Computed values

Calculations on YZn3Si (space group I4mm) with r²SCAN yield a reflectance at 450 nm of 53 %, a reflectance at 550 nm of 52 %, a reflectance at 633 nm of 57 % and a reflectance at 650 nm of 57 %.

Calculations on zirconium indium nitride (Zr$_4$InN$_2$) (space group Cmcm) with r²SCAN yield a reflectance at 450 nm of 46 %, a reflectance at 550 nm of 47 %, a reflectance at 633 nm of 51 % and a reflectance at 650 nm of 51 %.

Calculations on ScPd7Si2 (space group I4/mmm) with r²SCAN yield a reflectance at 450 nm of 58 %, a reflectance at 550 nm of 56 %, a reflectance at 633 nm of 56 % and a reflectance at 650 nm of 56 %.

Calculations on AgPb2Cl6 (space group P42/mnm) with r²SCAN+rVV10 yield a reflectance at 450 nm of 9 %, a reflectance at 550 nm of 9 %, a reflectance at 633 nm of 9 % and a reflectance at 650 nm of 9 %.

With r²SCAN+rVV10, we obtain for Sr$_2$Pd$_2$Bi intermetallic (space group Immm) a reflectance at 450 nm of 42 %, a reflectance at 550 nm of 52 %, a reflectance at 633 nm of 46 % and a reflectance at 650 nm of 45 %.

Calculations on Y3Pd4Al2 (space group C2/m) with r²SCAN yield a reflectance at 450 nm of 40 %, a reflectance at 550 nm of 55 %, a reflectance at 633 nm of 61 % and a reflectance at 650 nm of 63 %.

Calculations on Sr$_2$AgZn intermetallic (space group Fm$\bar{3}$m) with r²SCAN yield a reflectance at 450 nm of 48 %, a reflectance at 550 nm of 35 %, a reflectance at 633 nm of 51 % and a reflectance at 650 nm of 56 %.

With r²SCAN, we obtain for Sc$_3$Pd$_2$PtGa$_3$ intermetallic (space group P$\bar{6}$2m) a reflectance at 450 nm of 45 %, a reflectance at 550 nm of 59 %, a reflectance at 633 nm of 56 % and a reflectance at 650 nm of 55 %.

Calculations on Pt2AgIn (space group Cmmm) with r²SCAN yield a reflectance at 450 nm of 51 %, a reflectance at 550 nm of 56 %, a reflectance at 633 nm of 60 % and a reflectance at 650 nm of 60 %.

Calculations on PdSe (palladium(II) selenide) (space group R3m) with r²SCAN yield a reflectance at 450 nm of 56 %, a reflectance at 550 nm of 56 %, a reflectance at 633 nm of 60 % and a reflectance at 650 nm of 61 %.

Calculations on Sr$_6$Rh$_2$Pd intermetallic (space group P$\bar{3}$1m) with r²SCAN yield a reflectance at 450 nm of 42 %, a reflectance at 550 nm of 47 %, a reflectance at 633 nm of 53 % and a reflectance at 650 nm of 54 %.

With r²SCAN, we obtain for LaPd$_4$Al$_8$ intermetallic (space group I4/mmm) a reflectance at 450 nm of 51 %, a reflectance at 550 nm of 54 %, a reflectance at 633 nm of 57 % and a reflectance at 650 nm of 57 %.

With r²SCAN, we obtain for RhIr$_3$ intermetallic (space group Pm$\bar{3}$m) a reflectance at 450 nm of 77 %, a reflectance at 550 nm of 76 %, a reflectance at 633 nm of 76 % and a reflectance at 650 nm of 76 %.

With r²SCAN, we obtain for lanthanum iridium tin germanide (La$_2$Ir$_4$SnGe$_3$) (space group P$\bar{4}$m2) a reflectance at 450 nm of 42 %, a reflectance at 550 nm of 49 %, a reflectance at 633 nm of 49 % and a reflectance at 650 nm of 50 %.

With r²SCAN, we obtain for ZrPtIn$_5$ intermetallic (space group P4/mmm) a reflectance at 450 nm of 55 %, a reflectance at 550 nm of 57 %, a reflectance at 633 nm of 54 % and a reflectance at 650 nm of 56 %.

Calculations on Nb4InB2P (space group P-6m2) with r²SCAN yield a reflectance at 450 nm of 50 %, a reflectance at 550 nm of 49 %, a reflectance at 633 nm of 48 % and a reflectance at 650 nm of 49 %.

Calculations on ordered CoTe$_{1.5}$Se$_{0.5}$ (space group C2/m) with r²SCAN+rVV10 yield a reflectance at 450 nm of 51 %, a reflectance at 550 nm of 53 %, a reflectance at 633 nm of 51 % and a reflectance at 650 nm of 50 %.

With r²SCAN+rVV10, we obtain for strontium yttrium selenide (Sr$_4$YSe$_5$) (space group I4/m) a reflectance at 450 nm of 15 %, a reflectance at 550 nm of 11 %, a reflectance at 633 nm of 8 % and a reflectance at 650 nm of 8 %.

Calculations on WMo4Al (space group C2/m) with r²SCAN yield a reflectance at 450 nm of 57 %, a reflectance at 550 nm of 59 %, a reflectance at 633 nm of 59 % and a reflectance at 650 nm of 59 %.

Calculations on zirconium nickel phosphide (ZrNiP$_2$) (space group P4/nmm) with r²SCAN yield a reflectance at 450 nm of 52 %, a reflectance at 550 nm of 54 %, a reflectance at 633 nm of 56 % and a reflectance at 650 nm of 57 %.

Calculations on calcium manganese ruthenium oxide (CaMnRuO$_6$) (space group P312) with r²SCAN+U yield a reflectance at 450 nm of 24 %, a reflectance at 550 nm of 30 %, a reflectance at 633 nm of 31 % and a reflectance at 650 nm of 30 %.

Calculations on Sc$_2$Au intermetallic (space group Pnma) with r²SCAN yield a reflectance at 450 nm of 45 %, a reflectance at 550 nm of 44 %, a reflectance at 633 nm of 52 % and a reflectance at 650 nm of 53 %.

Calculations on barium strontium aluminum antimonide (BaSr$_2$Al$_2$Sb$_4$) (space group C2/m) with r²SCAN+rVV10 yield a reflectance at 450 nm of 43 %, a reflectance at 550 nm of 39 %, a reflectance at 633 nm of 40 % and a reflectance at 650 nm of 41 %.

Calculations on AgInSn$_2$ intermetallic (space group R3m) with r²SCAN yield a reflectance at 450 nm of 71 %, a reflectance at 550 nm of 71 %, a reflectance at 633 nm of 74 % and a reflectance at 650 nm of 75 %.